Simulation summary

[r²SCAN+rVV10] C30H26N8NiO4S6 (space group P-1): calculated electronic band gap = 0.4 eV
[PBE0] AgCd2InS4 (space group I-42m), at 6 gigapascals: calculated electronic band gap = 2.6 eV